crystal, symmetry, system, functional, strain energy Es [meV atom⁻¹], mean biaxial stress (tension positive) [GPa]
zinc-blende AlP, "F-43m, no. 216", (110) in-plane biaxial strain of +0.5%, GGA-PBEsol, 0.547, 0.869